Calculated properties

* Sb2TeI2O15 [R3c]: r²SCAN+rVV10 net moment 0.00 μB/atom
* Lu3Ga2B3O12 [#230]: PBE0 net moment 0.00 μB/atom
* sodium gallium titanium oxide NaGaTi2O2 [#187]: r²SCAN (remark: the magnetic order is undecided) net moment 0.24 μB/atom
* La6CdIn [R32]: r²SCAN net moment 0.00 μB/atom